With r²SCAN+rVV10, we obtain for Sr6P3O in Cmc21 a Drude plasma energy ħΩ_p of 1.41 eV, a √⟨v_F²⟩ of 3.16 ×10⁵ m/s, a product of resistivity and mean free path of 82.6 ×10⁻¹⁶ Ω m², a plasma frequency along the direction where it is lowest of 1.10 eV, a highest plasma frequency ω_p in any direction of 1.75 eV and an electrical resistivity times electron mean free path (ρ·λ) for transport along the best axis of 54.0 ×10⁻¹⁶ Ω m².
Calculations on La₄IrSi₃ in Pmm2 with r²SCAN yield a Drude plasma energy ħΩ_p of 2.43 eV, a √⟨v_F²⟩ of 2.95 ×10⁵ m/s, a product of resistivity and mean free path of 26.7 ×10⁻¹⁶ Ω m², a plasma frequency along the direction where it is lowest of 1.19 eV, a highest plasma frequency ω_p in any direction of 3.33 eV and an electrical resistivity times electron mean free path (ρ·λ) for transport along the best axis of 15.5 ×10⁻¹⁶ Ω m².